KLu2FeO6 in R-3, rhombohedral by r2SCAN+rVV10 (remark: another spin order may be lower) => net moment per formula unit 3.0 μB
MoMn2Al in Fm-3m, cubic by DFT (LDA) (remark: doubtful) => total spin moment 4.92 μB/formula unit
Mg2LaNi6Cu3 in P6_3/mmc, hexagonal by DFT-PBE => net magnetic moment 0.00 μB per formula unit
Rb3FeCl5 in Cmcm, orthorhombic by r2SCAN+U+rVV10 => net magnetic moment 0.00 μB/formula unit